We ran r2SCAN+U on AcPuO<sub>4</sub>(OH)<sub>2</sub> in P-1 and found that its total magnetic moment per atom is 0.00 μB/atom.